Cs2Mg3Br8 in C2/m was studied in r2SCAN+rVV10, where its me* along b equals 0.38 m₀, its me*[100] equals 0.39 m₀ and its me* (⊥ ab) equals 0.43 m₀.

Within r²SCAN, Mg3PtSn in C2/m is found to have a Pt 5d orbital occupancy per atom of 9.4, a normalized first moment of the occupied Pt 5d projected density of states about EF of -3.46 eV, a Sn 5s orbital occupancy per atom of 1.7, a normalized first moment of the occupied Sn 5s projected density of states about EF of -7.35 eV, a Sn 5p orbital occupancy per atom of 3.7 and a normalized first moment of the occupied Sn 5p projected density of states about EF of -2.67 eV.

LiPuBr5 in C2/c was studied in r2SCAN+U, where its main component Vzz of the EFG tensor at Li equals -0.029 ×10²¹ V/m², its EFG asymmetry (Li) equals 0.44, its abs(CQ) for Li equals 0.028 MHz and its highest-frequency Li NQR line equals 0.014 MHz.

CaGaNpCl6 in P-31c was studied in r2SCAN+rVV10, where its volume magnetization μ0M equals 0.17 T.

orthorhombic ScSi(010) on cubic Cs2PtCl6(111) was studied in r2SCAN+rVV10 (remark: this method failed a lab check: work of separation), where its work of separation (WoS) equals 1.32 J/m².

Within AMSET without the carriers' screening of phonons (r2SCAN's bands fitted to HSE06's, with spin-orbit coupling), Ge3TeSe2 in Pnma (temperature: 600, bands: hse06, carriers: electrons, doping: 19) is found to have a polar optical phonon scattering rate of electrons in the pure crystal at 600 K of 70.3 per ps and a S (AMSET, ne = 10¹⁹ cm⁻³, T = 600 K) of -342 μV K⁻¹.

Within SOGGA11-X, LiBa4B3N6 in Im-3m is found to have a volume per atom of 17.7 Å3/atom.

L12 TiCo3 in Pm-3m was studied in LDA (VWN), where its near-Fermi-level density of states (DOS, window half-width ≈ 0.2 eV) equals 1.534 states/eV per atom, its Fermi-surface average of vF equals 2.199 10⁵ m/s and its max. atomic spin moment ms equals 0.000 μ_B.

Zr4SnC2P in P-6m2 was studied in r²SCAN, where its main component Vzz of the EFG tensor at Sn equals -33.1 ×10²¹ V/m², its EFG asymmetry (Sn) equals 0.00, its main component Vzz of the EFG tensor at C equals 0.18 ×10²¹ V/m², its EFG asymmetry (C) equals 0.00, its main component Vzz of the EFG tensor at P equals -0.60 ×10²¹ V/m² and its EFG asymmetry (P) equals 0.00.

BeOsSi in I4mm was studied in WC, where its volume per atom equals 11.3 Å3/atom.

Within r²SCAN, YSiS3 in P21/c is found to have a first-neighbor distance r(Si–S) of 2.11 Å and a first-neighbor distance r(Y–S) of 2.75 Å.

Nb4WMo3 in P4/mmm was studied in r²SCAN, where its unscreened plasma frequency equals 7.77 eV, its rms band velocity at the Fermi level equals 8.32 ×10⁵ m/s, its λ × ρ0 equals 7.17 ×10⁻¹⁶ Ω m², its minimum plasma energy ħω_p equals 7.29 eV, its maximum Drude plasma frequency equals 8.00 eV and its product of bulk resistivity and mean free path (ρ0λ) along the optimal axis equals 6.75 ×10⁻¹⁶ Ω m².